First-principles data

| crystal | symmetry | case | method | remark | result |
|---|---|---|---|---|---|
| Tl3UNp2S6 | C2/m | - | r2SCAN+rVV10 | - | effective DOS Nv (T = 300 K) 1.8e+20 cm⁻³; energy offset ΔE to the next same-spin valence band 0.02 eV; ΔE to VB top of opposite spin 1.74 eV |
| Cd₇MgO₈ | P3m1 | conduction electrons | r2SCAN + spin-orbit coupling | The undoped crystal's own electrons and holes change the coefficient by 10 μV/K or more up to 10¹⁸ per cm³ at 600 K and up to 10¹⁹ at 900 K, and the second set's often at heavier doping and lower temperature too. Those values hang on the gap, and on giving electrons and holes the same relaxation time. r2SCAN usually makes a gap too narrow. HSE06 gives these bands a gap of 1.45 eV | thermoelectric power at 600 K and a carrier density of 1e+18 cm⁻³ -320 uV/K; thermoelectric power at 600 K and a carrier density of 1e+19 cm⁻³ -158 uV/K; thermoelectric power at 600 K and a carrier density of 1e+20 cm⁻³ -55 uV/K |
| lithium decahydrodecaborate (Li₂B₁₀H₁₀) | P6₄22 | - | DFT (r2SCAN) | - | highest lattice vibrational frequency 2605 cm^-1; centroid of the phonon DOS 966 cm^-1; Debye characteristic temperature from the first moment of the phonon spectrum 1854 K; widest gap in the phonon density of states 1426 cm^-1; ZPVE 179.7 meV per atom; specific heat at constant volume at 298 K 1.63 J/g·K |
| 6H-SiC | P63mc | - | strained cells' levels (r2SCAN, without spin-orbit coupling) | - | hole deformation potential Ξh 4.1 eV |
| VTaC₂ | R3̄m | - | DFT (r2SCAN) | - | ΔEf -0.6 eV/atom |
| C40 NbSi2 | P6222 | - | DFT (r2SCAN) | - | Fermi-surface rms of the electron group velocity 0.45 ×10⁶ m/s; logarithmic average phonon frequency ω_log 29 meV; α²F(ω)/ω-weighted RMS phonon energy 32 meV; electron-phonon coupling constant λ times mean square phonon energy 370 meV²; phonon energy at which the cumulative electron-phonon coupling λ(ω) reaches half its total 28 meV; highest phonon energy ħω_max 51 meV |
| alpha-strontium monoaluminate | - | gap: HSE06 | the Bethe-Salpeter equation (on r2SCAN's bands) | - | S1 exciton binding energy (BSE) 0.790 eV; splitting between the lowest singlet and the first non-dark singlet 0.000 meV; exciton singlet–triplet splitting 126.7 meV |
| Si₂Se | Imma | - | r2SCAN+rVV10 | - | magnetic moment 0.0 μB/atom |
| Fe2Pt2Ni3 | Cmmm | - | DFT (r2SCAN) | - | ΔEf -0.1 eV/atom |
| 2H-tungsten(IV) sulfide | P6₃/mmc | S self-interstitial, in the growth that favours it most | r2SCAN+rVV10 with HSE06 band edges | further charges may be stable | energy of formation for net charge 0 with the electron chemical potential at the VBM 3.26 eV; energy of formation for net charge -1 with the electron chemical potential at the VBM 5.45 eV; energy of formation for net charge -2 with the electron chemical potential at the VBM 6.80 eV |
| CeHBr₂ | R3m | - | r2SCAN+rVV10 | - | energy above the ground-state hull 0.0 meV per atom; cohesive energy 4.15 eV/atom; calculated density 5.07 g/cm^3 |
| YTaRh2 | P4/mmm | - | DFT (r2SCAN) | - | shear modulus 43.0 GPa; modulus of elasticity 118 GPa; Poisson's ratio 0.37; calculated density 10.9 g/cm^3; B 151 GPa; AU 0.19 |
| Sr₂P₇Cl | C2/c | - | r2SCAN+rVV10 | - | ⟨V_Bader⟩(Sr) 19.6 Å3; ⟨V_Bader⟩(P) 24.4 Å3; ⟨V_Bader⟩(Cl) 31.9 Å3 |
| SrGaO₄B | Pbam | - | DFT (r2SCAN) | - | ΔEf -2.7 eV/atom |
| YLa₄Se₇ | Cm | - | r2SCAN+rVV10 | - | ωp 1.83 eV; Fermi velocity vF (rms) 4.97 ×10⁵ m/s; ρλ 74.3 ×10⁻¹⁶ Ω m²; minimum unscreened plasma frequency 0.88 eV; plasma frequency along the direction where it is highest 2.72 eV; figure of merit ρλ along the optimal transport axis 34.9 ×10⁻¹⁶ Ω m² |
| IrRh₃La₂Ge₄ | P4̄m2 | - | DFT (r2SCAN) | - | product of resistivity and electron mean free path along the least favourable axis 35.2 ×10⁻¹⁶ Ω m² |
| RuY₇Br₁₂ | R3̄ | - | DFT (r2SCAN) | - | mean local plus induced spin moment per Ru atom 0.10 μB |
| Zn₂RhNiBa₄(0001) | P6̄m2 | Ba-terminated, with RhZn beneath | r2SCAN+rVV10 | - | E_vac − EF 2.6 eV |
| TmTl₂RbI₆ | R3 | - | r2SCAN+rVV10 | 4f levels left out | energy above the ground-state hull 41 meV per atom; calculated density 5.16 g/cm^3 |
| Cs3Ac3PuO8 | R-3m | - | r2SCAN+U | - | mean Bader charge on cesium atoms 0.81 e; mean Bader charge on actinium atoms 2.20 e; mean Bader charge on plutonium atoms 2.37 e; mean Bader charge on oxygen atoms -1.42 e |
| orthorhombic Sc₂S₃(001) on a tetragonal InGaAs₂(100) [zincblende (110)] substrate | - | - | r2SCAN+rVV10 | - | work of separation W_sep 0.47 J m-2; shortest film–substrate distance 2.75 Å; interfacial dipole -0.22 eV |
| Mn2Pt3Au3 | Pmmm | - | vdW-DF-cx | doubtful: it includes the strain energy of another functional's geometry | ΔEf -0.2 eV/atom |
| CuAlTe2 | R3m | - | hybrid DFT (HSE06) | - | ΔEf -0.4 eV/atom |
| Cu₂Y₂O₂SeS | P4mm | - | DFT (r2SCAN) | - | energy above the ground-state hull 42 meV per atom; cohesive energy 5.61 eV/atom; calculated density 5.90 g/cm^3 |